DFT results

[PET-MAD-S 1.6 (machine-learned potential)] AlIn3B8 (P6/mmm): incompressibility = 152 GPa
[r²SCAN+D3(BJ)-ATM] Ta4SrO11 (P6_322), tantalum-site molybdenum (MoTa) (site 2 of 2), 1 out of 8 (remark: doubtful: it includes the strain energy of another functional's geometry): substitutional energy = 4.00 eV